rhombohedral Mg2IrH7 (R-3m) / HSE06 hybrid DFT / calculated minimum vertical gap between the valence and conduction bands: 5.32 eV / calculated E_g (with SOC): 4.99 eV / calculated minimum vertical band gap in the presence of SOC: 5.33 eV
monoclinic Sr2Zn3(PO4)2(TeO3)2 (P2_1/c) / HSE06 hybrid DFT / calculated minimum vertical gap between the valence and conduction bands: 5.54 eV / calculated E_g (with SOC): 5.34 eV / calculated minimum vertical band gap in the presence of SOC: 5.51 eV
orthorhombic K2LiNbSe4 (Fddd) / HSE06 hybrid DFT / calculated minimum vertical gap between the valence and conduction bands: 2.56 eV
B1 CaPo / GW (G₀W₀@r²SCAN) / calculated minimum vertical gap between the valence and conduction bands: 3.14 eV / quasiparticle residue at the top of the valence band: 0.79 / QP weight at the CBM: 0.79 / calculated E_g (with SOC): 2.08 eV / calculated minimum vertical band gap in the presence of SOC: 2.39 eV
triclinic C5H7N3OS (P-1) / r²SCAN+rVV10 / calculated minimum vertical gap between the valence and conduction bands: 4.16 eV
monoclinic CaSn5Te6 (C2/m) / HSE06 hybrid DFT / calculated minimum vertical gap between the valence and conduction bands: 0.64 eV / calculated E_g (with SOC): 0.47 eV / calculated minimum vertical band gap in the presence of SOC: 0.47 eV
Na3Np2MoN6 (C2/m) / HSE06 hybrid DFT / calculated minimum vertical gap between the valence and conduction bands: 0.17 eV
CsFeO2 (Pbca) / r²SCAN+U / calculated minimum vertical gap between the valence and conduction bands: 3.70 eV
monoclinic MnGa2Br8 (C2/m) / HSE06 hybrid DFT / calculated minimum vertical gap between the valence and conduction bands: 3.97 eV
triclinic Mn3GeS7 (P1) / HSE06 hybrid DFT / calculated minimum vertical gap between the valence and conduction bands: 1.22 eV
CaCTeO5 (Pbca) / HSE06 hybrid DFT / calculated minimum vertical gap between the valence and conduction bands: 5.45 eV
SrZnBiH (P4/nmm) / HSE06 hybrid DFT / calculated minimum vertical gap between the valence and conduction bands: 0.28 eV / calculated density: 6.69 g cm⁻³ / signed distance to the hull of all other phases (positive above): 62 meV per atom
Sr3Mn2O7 (I4/mmm) / r²SCAN+U / calculated minimum vertical gap between the valence and conduction bands: 1.06 eV
InF3 (Pnma) / HSE06 hybrid DFT / calculated minimum vertical gap between the valence and conduction bands: 5.52 eV / calculated E_g (with SOC): 5.53 eV; vs lab value: InF3 (R-3c): band gap = 8.2 eV
orthorhombic SrSb2S4 (Cmcm) / r²SCAN+rVV10 / calculated minimum vertical gap between the valence and conduction bands: 0.46 eV / calculated E_g (with SOC): 0.33 eV
rhombohedral AlGeTe (R-3m) / HSE06 hybrid DFT / calculated minimum vertical gap between the valence and conduction bands: 1.30 eV / calculated E_g (with SOC): 1.23 eV